AgPt2Mg3 [P4/mmm] by DFT-r2SCAN -> PDOS(EF) of platinum 5d orbitals per eV per atom of Pt 0.16, PDOS(EF) of silver 4d orbitals per eV per atom of Ag 0.031
TiVMo2O6 [R3] by r²SCAN+U -> ⟨q_Bader⟩(Ti) 2.33 e, ⟨q_Bader⟩(V) 1.62 e, ⟨q_Bader⟩(Mo) 1.93 e, ⟨q_Bader⟩(O) -1.30 e
GaSr3Sb3 [Cmce] by r²SCAN+rVV10 shifted to the HSE06 gap -> calculated offset of the absorption onset above the band gap 0.59 eV, direct absorption onset at α = 10 μm⁻¹ 1.75 eV, α at 589 nm (direct transitions only) 18 per μm, theoretical maximum power conversion efficiency of a 0.5 μm thick solar cell from direct absorption 11.8 %
bismuth tungstate [Pca21], hydrogen interstitial defect, defect formation energy minimized over growth conditions by r²SCAN with HSE06 band edges -> formation energy (EF = Eg/2) -0.09 eV
GaInTe3 [Cmc21] by HSE06+D3 -> mass per unit volume 5.831 g/cc, avg. NN distance rNN 2.672 Å, a 4.229 Å, b-axis lattice constant 21.98 Å, lattice constant c 6.953 Å, mean radius of the first coordination shell around the tellurium site 2.799 Å
CuNi2Ca [R-3m] by DFT-r2SCAN -> ⟨q_Bader⟩(Ca) 1.30 e, ⟨q_Bader⟩(Ni) -0.50 e, ⟨q_Bader⟩(Cu) -0.30 e
FeB-type LaSi [Pnma] by DFT-r2SCAN -> mass per unit volume 5.35 g/cc, energy above the lowest-energy combination of other phases -28 meV atom⁻¹, energy of cohesion 5.10 eV per atom, density of states at the Fermi energy 0.70 per eV per atom; vs experiment: density 5.43 g/cm³ (X-ray)
B3N2P [C222] by LAK -> calculated minimum direct band gap 2.052 eV